[r²SCAN shifted to the HSE06 gap] monoclinic CaSeO₃ in No. 14: threshold energy for direct absorption of 1 per micrometer = 6.08 eV, calculated blueshift of the absorption onset from the bandgap = 0.26 eV, threshold energy for direct absorption of 10 per micrometer = 6.14 eV, direct optical absorption coefficient α at λ = 589 nm = 0.00 per μm, ideal solar cell efficiency for a 0.5 μm thick absorber with direct absorption only = 0.0 %
[r2SCAN] monoclinic Y₂Co₂Zn in No. 15: AFM ordering temperature (T_N) = 172 K, T_MF = 456 K, Weiss temperature θ_W = 159 K
[r2SCAN] triclinic PdP₃O₉ in No. 2, temp. 600 K: intragrain lattice thermal conductivity along a for a grain size of 100 nm = 1.8 W m⁻¹ K⁻¹, lattice thermal conductivity κ_L of an individual 100 nm crystallite along the b axis = 2.0 W m⁻¹ K⁻¹, intragrain lattice thermal conductivity along c for a grain size of 100 nm = 2.2 W m⁻¹ K⁻¹
[HSE06] Li2AlB5O10 in P21/c: calculated band gap E_g = 7.5 eV